Task: estimate the r2SCAN with HSE06 band edges result for C vacancy in Al3BC3 [P63cm] (site 6c at 0.33 0 0.02) (remark: further charges may be stable).
Answer: zero phonon line (hole capture at charge +1) 1.30 eV, relaxation energy (hole capture at charge +1) 0.31 eV, mean phonon energy (hole capture at charge +1) 78 meV, lower bound on the Huang Rhys factor (hole capture at charge +1) 4.0, classical barrier to nonradiative capture (hole capture at charge +1) 0.80 eV and emission peak if radiative (hole capture at charge +1) 0.99 eV

Q: What does r2SCAN with HSE06 band edges give for a native O interstitial in scheelite CaWO4 (remark: further charges may be stable)?
A: The zero phonon line (electron capture at charge -1) is 2.48 eV, the relaxation energy (electron capture at charge -1) is 1.49 eV, the mean phonon energy (electron capture at charge -1) is 59 meV, the lower bound on the Huang Rhys factor (electron capture at charge -1) is 25.5, the classical barrier to nonradiative capture (electron capture at charge -1) is 0.16 eV and the emission peak if radiative (electron capture at charge -1) is 0.99 eV.

Q: What does r2SCAN with HSE06 band edges give for a substitutional O impurity at the P site in Ca4GeP4 [P42/nmc]?
A: The zero phonon line (hole capture at charge 0) is 0.59 eV and the relaxation energy (hole capture at charge 0) is 0.42 eV.

Task: estimate the r2SCAN+rVV10 with HSE06 band edges result for Se on Mo's site in W2MoSe6 [P-6m2].
Answer: zero phonon line (electron capture at charge 0) 0.83 eV, relaxation energy (electron capture at charge 0) 0.03 eV, emission peak if radiative (electron capture at charge 0) 0.80 eV and emission width at 300 K (electron capture at charge 0) 0.10 eV

Task: estimate the r2SCAN with HSE06 band edges result for a substitutional Fe impurity at the Ge site in BaGe4O9 [P321] (at (0, 0, 0), Wyckoff 1a) (remark: further charges may be stable).
Answer: zero phonon line (electron capture at charge +1) 3.29 eV, relaxation energy (electron capture at charge +1) 0.71 eV, mean phonon energy (electron capture at charge +1) 80 meV, lower bound on the Huang Rhys factor (electron capture at charge +1) 8.9 and emission peak if radiative (electron capture at charge +1) 2.58 eV